DFT results

compound; space group; functional; result
Ag₃AuZn₆; P2₁/m; DFT (r2SCAN); "energy above hull 34 meV/atom; cohesive energy 2.15 eV/atom; states at Fermi level 0.24 per eV per atom; unenhanced Sommerfeld coefficient 5.7 mJ/(mol K²); density 9.89 g/cm³; formation energy with spin-orbit coupling -0.071 eV/atom"
Mg₂NbPd₈; C2/m; DFT (r2SCAN); "energy above hull 73 meV/atom; cohesive energy 4.35 eV/atom; states at Fermi level 0.56 per eV per atom; unenhanced Sommerfeld coefficient 14.6 mJ/(mol K²); density 9.76 g/cm³"
SrLa₃Al₈; P3m1; DFT (r2SCAN); "energy above hull 33 meV/atom; cohesive energy 3.97 eV/atom; states at Fermi level 0.57 per eV per atom; unenhanced Sommerfeld coefficient 16.2 mJ/(mol K²); density 4.39 g/cm³"
MnRh5; Cmmm; DFT (r2SCAN); "energy above hull 18 meV/atom; cohesive energy 5.22 eV/atom; states at Fermi level 1.02 per eV per atom; unenhanced Sommerfeld coefficient 14.40 mJ/(mol K²); density 11.47 g/cm³"